Calculated properties

Compound  Space group  Method  Remark  Unit cell volume [Å³]  Number of formula units Z
Mg3Pb3Zn2S8  C2/m  PBEsol  doubtful: the cell isn't fully relaxed  668.7  2